* CrO3 (space group Ama2): CHGNet 0.3.0+D3(BJ) (machine-learned potential) conventional cell volume (Z = 4) 217.4 Å³
* IrMn3Ag2 (space group Pm): PET-OMat-S (machine-learned potential) (remark: doubtful) conventional cell volume (6 atoms) 94.65 Å³
* Ge1 O12 Pb4 Zr3 (space group R3m, rhombohedral): HSE conventional cell volume (hexagonal axes) 821.4 Å³, number of atoms in the cell 60, volume per atom 13.69 Å³
* beta-tin silicon (space group I4_1/amd, tetragonal): GGA-PBEsol conventional cell volume (4 atoms) 60.09 Å³, volume per atom 15.02 Å³
* Ba1 Ca1 Cu2 P2 (space group P-3m1, trigonal): GGA-PBEsol conventional cell volume (6 atoms) 120.0 Å³
* Nb5 Ta1 (space group P-3m1, trigonal): SOGGA conventional cell volume 104.6 Å³, number of formula units Z 1
* Ta4Ru3 (space group P6/mmm): PET-OMat-S (machine-learned potential) conventional cell volume 116.1 Å³, number of formula units Z 1, volume per atom 16.58 Å³
* Ag1 La1 Mg2 (space group F-43m, cubic): r²SCAN conventional cell volume (Z = 4) 392.8 Å³
* CsScTe2 (space group Ama2): r²SCAN conventional cell volume 805.7 Å³, number of atoms in the cell 16, volume per atom 50.36 Å³
* K2CdSnBi2 (space group P3m1): GGA-PBEsol conventional cell volume (6 atoms) 236.6 Å³
* Hf1 U2 (space group P6/mmm, hexagonal): r²SCAN conventional cell volume 60.94 Å³, number of formula units Z 1
* cubic calcium hexafluorozirconate (space group Fm-3m, cubic): GGA-PBEsol conventional cell volume (Z = 4) 617.6 Å³
* Ge4 Si5 Sn1 (space group Imm2, orthorhombic): GFN1-xTB (tight binding) conventional cell volume (20 atoms) 474.7 Å³
* Ni1 Si1 Ta1 (space group F-43m, cubic): revPBE conventional cell volume (12 atoms) 184.6 Å³
* Ga3 Hf2 (space group P-1, triclinic): GGA-PBEsol (remark: doubtful: it relaxed to a cell whose proportions differ from the given one's by over 8%) conventional cell volume 88.73 Å³, number of atoms in the cell 5
* O5 Sc2 Sr3 Te1 (space group P4/mmm, tetragonal): DFT-LDA conventional cell volume 180.1 Å³, number of atoms in the cell 11
* Al6 Nb1 Zr1 (space group P4/mmm, tetragonal): r2SCAN+rVV10 conventional cell volume (8 atoms) 132.2 Å³
* Lu1 Na1 O2 (space group I4_1/amd, tetragonal): r²SCAN conventional cell volume (16 atoms) 203.2 Å³
* Yb4Sb2O (space group I4/mmm): MACE-MPA-0 (machine-learned potential) conventional cell volume (14 atoms) 349.1 Å³
* Al4 N1 Sb3 (space group Cm, monoclinic): GGA-PBEsol conventional cell volume (16 atoms) 364.9 Å³
* Ca2 Cd1 H6 (space group I4/mmm, tetragonal): PET-OMAD-S (machine-learned potential) conventional cell volume (18 atoms) 194.6 Å³, volume per atom 10.81 Å³
* Sn3SiS4Se4 (space group P-3m1): PET-OMAD-S+D3(BJ) (machine-learned potential) conventional cell volume (12 atoms) 253.7 Å³, volume per atom 21.14 Å³
* rock-salt indium monoselenide (space group Fm-3m, cubic): DFT-LDA conventional cell volume 188.8 Å³, number of atoms in the cell 8, volume per atom 23.61 Å³
* Ir6 Ti1 Zr1 (space group Fm-3m, cubic): r²SCAN conventional cell volume 478.4 Å³, number of formula units Z 4
* Al2 Co2 Si1 (space group P-3m1, trigonal): r2SCAN-L conventional cell volume (5 atoms) 63.56 Å³, volume per atom 12.71 Å³
* MgIn2O4 (magnesium indium oxide) (space group Imma, orthorhombic): r2SCAN+D3(BJ)-ATM conventional cell volume (Z = 4) 348.8 Å³
* KNaScF5 (space group C2/c): r²SCAN conventional cell volume 523.8 Å³, number of formula units Z 4
* Na (space group Im-3m): SCAN conventional cell volume 75.07 Å³, number of atoms in the cell 2
* YPd3Ge (space group P4mm): GGA-PBEsol conventional cell volume (5 atoms) 88.95 Å³
* Ga1 In1 Sb2 (space group P3m1, trigonal): PET-MAD-S 1.6 (machine-learned potential) conventional cell volume 127.9 Å³, number of formula units Z 1
* SrCaPt3Zn (space group R3m): DFT-LDA conventional cell volume (hexagonal axes) 327.2 Å³, number of atoms in the cell 18
* wurtzite boron phosphide: GGA-PBEsol conventional cell volume 46.17 Å³, number of formula units Z 2